Computed values

## AgAl5Se8 [#111], at 300 K
r2SCAN+rVV10 results
median heat-carrier speed in the most thermally conductive direction: 1.4 km s⁻¹
median lifetime of phonons carrying heat along the best-conducting direction: 12 ps

## V4InGeN2 [#187]
r²SCAN results
ρλ along the worst axis: 63.1 ×10⁻¹⁶ Ω m²
spin polarisation of the current: -5 %